Compound, Space group, Case, Method, Mean isomer shift δ with respect to InSb [mm/s]
Sr2Sb2Se5, Ima2, 121Sb Mössbauer spectrum, r²SCAN+rVV10, -5.26
ZrTiGe2Sb2, P4mm, 121Sb Mössbauer spectrum, r²SCAN, 0.12
InSb2S4Cl, C2/m, 121Sb Mössbauer spectrum, r²SCAN+rVV10, -6.40
La2Ni3PtSb4 (lanthanum nickel platinum antimonide), P-4m2, 121Sb Mössbauer spectrum, r²SCAN, 1.18
La4Au3Sb8 (lanthanum gold antimonide), P-4m2, 121Sb Mössbauer spectrum, r²SCAN+rVV10, -0.40
HgSb2 (mercury antimonide), Cmcm, 121Sb Mössbauer spectrum, r²SCAN+rVV10, -2.30
Hf2ZrNi2Pd2Sb4, Pm, 121Sb Mössbauer spectrum, r²SCAN, 1.95
CaRh2Sb2 (calcium rhodium antimonide), P4/nmm, 121Sb Mössbauer spectrum, r²SCAN, 1.69
HfTiGe2Sb2, P4mm, 121Sb Mössbauer spectrum, r²SCAN, 0.21
YTaCo2Sb2, Pmn21, 121Sb Mössbauer spectrum, r²SCAN, 2.71
Zr2CuSb3 (zirconium copper antimonide), P-4m2, 121Sb Mössbauer spectrum, r²SCAN, 0.67